DFT results

r2SCAN+rVV10 predicts that Sn$_5$PTe$_4$ in Imm2, #44 has a resistivity × MFP, worst axis of 30.8 ×10⁻¹⁶ Ω m².

CAM-B3LYP gives rock-salt BaTe (at the r2SCAN+rVV10 geometry) a computed smallest direct band-gap energy E$_g$,dir of 5.42 eV.